- gold thallium iodide (AuTlI$_4$) in C2/m: HSE06 unit-cell volume 548.6 Å³, number of formula units Z 2
- MgNiO2 in P3m1: PBE unit cell volume 113.6 Å³, number of atoms in the cell 12
- potassium thallium lead chloride (KTlPb$_2$Cl$_6$) in R3: PET-MAD-S 1.6 (machine-learned potential) unit-cell volume (hexagonal axes, 30 atoms) 1007 Å³, volume per atom 33.56 Å³
- Sc$_2$Ir$_3$Al$_9$ intermetallic in C2/c: r²SCAN conventional cell volume (Z = 4) 889.3 Å³
- yttrium scandium silicide (YSc$_2$Si$_4$) in Immm: PBEsol unit cell volume 251.1 Å³, number of atoms in the cell 14, volume per atom 17.93 Å³
- zirconium ruthenium tungsten nitride (Zr$_{24}$RuW$_7$N$_{48}$) in Cm: r²SCAN conventional cell volume 1987 Å³, number of atoms in the cell 160
- TaCo$_5$ intermetallic in P-62m: EAM (force field) unit-cell volume 71.69 Å³, number of atoms in the cell 6, volume per atom 11.95 Å³
- InBi in Fm-3m: rSCAN unit cell volume 247.2 Å³, number of atoms in the cell 8
- ordered Zr$_{0.5}$Ti$_{0.5}$Pd in P4/mmm: PET-MAD-S 1.6 (machine-learned potential) volume of the unit cell (4 atoms) 68.09 Å³
- BiOBr in Cmcm: HSE06+D3 unit cell volume 261.5 Å³, number of atoms in the cell 12
- In$_3$PSb$_2$ in Fmm2: PBE (remark: doubtful: the cell's symmetry or starting geometry may have kept it from a lower structure) unit cell volume (Z = 4) 638.0 Å³
- Ti$_5$CN$_4$ in R-3m: LDA conventional cell volume (hexagonal axes, 30 atoms) 276.7 Å³
- ordered Zr$_{0.5}$Ti$_{0.5}$SiGe in P2: r²SCAN unit cell volume 194.4 Å³, number of atoms in the cell 12
- ordered Ga$_{0.5}$Al$_{0.5}$N in P3m1: PBEsol volume of the conventional unit cell (4 atoms) 43.70 Å³
- La2CBr in R-3m: r²SCAN cell volume V (hexagonal axes) 301.0 Å³, number of atoms in the cell 12, volume per atom 25.08 Å³
- hcp Fe: PET-OMAD-S (machine-learned potential) volume of the unit cell (2 atoms) 19.63 Å³, volume per atom 9.813 Å³
- Sr$_4$BiSbBr$_2$ in P2$_1$/m: r²SCAN volume of the unit cell (Z = 2) 600.8 Å³
- CBr2Se4 in Pna21: rVV10 cell volume 755.3 Å³, number of atoms in the cell 28, volume per atom 26.98 Å³
- Ga2Al3PSb4 in R3m: PBEsol volume of the unit cell (hexagonal axes) 814.0 Å³, number of formula units Z 3, volume per atom 27.13 Å³
- AgAlGeSe$_4$ in I-4: PET-OMAD-S (machine-learned potential) unit-cell volume 340.7 Å³, number of formula units Z 2
- iridium silicide (Ir$_3$Si) in I4/mcm: SevenNet-l3i5 (machine-learned potential) volume of the conventional unit cell (16 atoms) 224.7 Å³
- B$_6$P in R-3m: B3LYP unit cell volume (hexagonal axes) 368.8 Å³, number of formula units Z 6
- zirconium tantalum silicide (ZrTa$_3$Si$_2$) in Fmm2: r²SCAN volume of the conventional unit cell 401.3 Å³, number of atoms in the cell 24
- SrCuTeF in P4/nmm: r²SCAN cell volume V 165.8 Å³, number of formula units Z 2